{"compound": "Ni (111) in contact with Y2Si2O7 (110) (thortveitite type)", "method": "r2SCAN+rVV10 with HSE06 band edges", "n-type SBH [eV]": 2.63}